| crystal | space group | method | unit cell volume (24 atoms) [Å³] | volume per atom [Å³] |
|---|---|---|---|---|
| GaPO4 | Pnma, No. 62 | DFT (PBEsol) | 254.5 | 10.60 |